DFT results

formula	symmetry	functional	result
SrPt3In6	P21/m, no. 11	r2SCAN	unit-cell volume (20 atoms) 467.8 Å³
Zr2Zn	I4/mcm, no. 140	r2SCAN	unit-cell volume 239.5 Å³; number of atoms in the cell 12; volume per atom 19.96 Å³